Mg2ZnS3 (space group Cmc21, orthorhombic) | r2SCAN+rVV10 | unit-cell volume: 514.6 Å³ | number of atoms in the cell: 24 | volume per atom: 21.44 Å³
CaMg2Hg3O6 (space group C2/m) | revPBE0 | unit-cell volume (Z = 2): 360.1 Å³ | volume per atom: 15.00 Å³